| Formula | Symmetry | Case | Method | Result |
|---|---|---|---|---|
| Ni3Cu | No. 44 | - | DFT-r2SCAN | interband ε2 (0.5 eV) 85; interband ε2 (0.75 eV) 52; interband ε2 (1 eV) 38; interband ε2 (1.25 eV) 35; interband ε2 (1.5 eV) 28; interband ε2 (2 eV) 18 |
| La2PbAt2 | No. 164 | - | r2SCAN+rVV10 | energy above hull 0.0 meV/atom; density 7.14 g/cm³; formation energy with spin-orbit coupling -1.168 eV/atom; states at Fermi level with spin-orbit coupling 0.03 per eV per atom |
| Fe3Ni13 | P-6m2 | - | r2SCAN+SOC | spin magnetisation 1.25 T |
| Sc3NiPd2Sn3 | P-62m | - | DFT-r2SCAN | field gradient Vzz (Sn) -8.82 ×10²¹ V/m²; field gradient's asymmetry (Sn) 0.80 |
| Ra6ThO8 | No. 225 | - | DFT-r2SCAN | bulk modulus 67 GPa |
| Cu4SiPS4 | No. 82 | - | DFT-r2SCAN | calculated band gap 0.00 eV |
| C12H12Cl2N2Zn | No. 11 | - | r2SCAN+rVV10 | quadrupole coupling size (Zn) 13.1 MHz; highest NQR line (Zn) 3.76 MHz |
| RbCeZnSe3 | Cmcm | - | r2SCAN+rVV10 | mean Bader charge (Rb) 0.82 e; mean Bader charge (Ce) 1.80 e; mean Bader charge (Zn) 0.71 e; mean Bader charge (Se) -1.11 e |
| NiGeO3 | R32 | - | DFT-PBEsol | shear modulus (Hill average) 100.0 GPa; Young's modulus (Hill average) 260.1 GPa; elastic constant C11 361.6 GPa; elastic constant C12 161.8 GPa; elastic constant C13 141.6 GPa; elastic constant C33 343.6 GPa |
| WFe4Pd | No. 216 | - | DFT-r2SCAN | field gradient Vzz (W) 0.00 ×10²¹ V/m²; field gradient Vzz (Fe) -7.09 ×10²¹ V/m²; field gradient's asymmetry (Fe) 0.00; field gradient Vzz (Pd) 0.00 ×10²¹ V/m² |
| K5Eu2Si4O13F | No. 11 | - | DFT-r2SCAN | formation energy -2.88 eV/atom |
| SrCaAu2Bi2 | No. 156 | periodic 1/1 multilayer | SevenNet-0 (machine-learned potential) | formation energy -0.72 eV/atom |